We ran HSE06 on GaMnNd3S7 (space group P6_3) (remark: 4f levels left out) and found that its computed band gap is 2.8 eV.